DFT-r2SCAN predicts that orthorhombic Sc₂Pd₄GeSi [Amm2, #38] has a partial DOS of Sc 3d states at EF per eV and Sc atom of 0.56, a partial DOS of Pd 4d states at EF per eV and Pd atom of 0.19, a partial DOS of Ge 4s states at EF per eV and Ge atom of 0.021, a partial DOS of Ge 4p states at EF per eV and Ge atom of 0.40 and a partial DOS of Si 3p states at EF per eV and Si atom of 0.40. DFT-r2SCAN gives orthorhombic Fe₂Ni [Immm, #71] (biaxial ε∥ = +1%, (010) plane) (remark: doubtful: it relaxed to a cell whose proportions differ from the given one's by over 8%) an average volume per atom of 11.6 Å³ per atom. DFT-r2SCAN predicts that MgIrSn [Pnma] has a formation energy of -0.41 eV atom⁻¹. DFT-r2SCAN predicts that L21 TmPd₂Sn has a Tm 5d electron count per atom (filled states) of 2.1, a mean energy of the filled thulium 5d states measured from the Fermi level of -3.06 eV, a Pd 4d electron count per atom (filled states) of 9.3, a mean energy of the filled palladium 4d states measured from the Fermi level of -3.37 eV, a Sn 5s electron count per atom (filled states) of 1.3 and a mean energy of the filled tin 5s states measured from the Fermi level of -8.05 eV.